Calculations on BaSr2CoF8 in P2/m with r2SCAN+U yield a nearest-neighbour bond length d(Co–F) of 2.05 Å, a nearest-neighbour bond length d(Sr–F) of 2.42 Å and a nearest-neighbour bond length d(Ba–F) of 2.56 Å.

With r²SCAN, we obtain for Tl2Cd2UO6 in C2/m a nearest-neighbour bond length d(U–O) of 2.09 Å, a nearest-neighbour bond length d(Cd–O) of 2.33 Å and a nearest-neighbour bond length d(Tl–O) of 2.80 Å.

Calculations on Zr6In5Sn in Immm with r²SCAN yield a nearest-neighbour bond length d(Zr–Sn) of 3.09 Å, a nearest-neighbour bond length d(Zr–In) of 3.10 Å and a shortest In–In bond length of 3.12 Å.

With r²SCAN, we obtain for LaRhAg2 in I4/mmm a shortest Ag–Ag bond length of 2.84 Å and a nearest-neighbour bond length d(La–Rh) of 2.84 Å.

With r²SCAN, we obtain for Ti6IrPd in I4/mmm a nearest-neighbour bond length d(Ti–Ir) of 2.70 Å, a nearest-neighbour bond length d(Ti–Pd) of 2.70 Å and a shortest Ti–Ti bond length of 2.80 Å.

Calculations on CaYPtGa in Amm2 with r²SCAN yield a nearest-neighbour bond length d(Pt–Ga) of 2.63 Å, a nearest-neighbour bond length d(Y–Pt) of 2.96 Å and a nearest-neighbour bond length d(Ca–Ga) of 3.03 Å.

With r2SCAN+rVV10, we obtain for Cs2LiInSb2 in Ibam a nearest-neighbour bond length d(In–Sb) of 2.91 Å, a nearest-neighbour bond length d(Li–Sb) of 3.00 Å and a nearest-neighbour bond length d(Cs–Sb) of 3.81 Å.

Calculations on Gd6PuO12 in R-3 with r²SCAN yield a nearest-neighbour bond length d(Pu–O) of 2.07 Å and a nearest-neighbour bond length d(Gd–O) of 2.25 Å.